First-principles data

compound, symmetry, functional, remark, result
CsIrSe2, R-3m, DFT-PBE, -, magnetic moment 0.00 μB/formula unit
Pm2AsS, I4_1/amd, r²SCAN+rVV10, 4f moments left out, net magnetic moment 0.00 μB/formula unit
AgS, P-3m1, r²SCAN+D4, -, total magnetic moment 0.00 μB per formula unit
Ba3MgTe2S3, P2_1, r²SCAN+rVV10, -, magnetic moment per formula unit 0.00 μB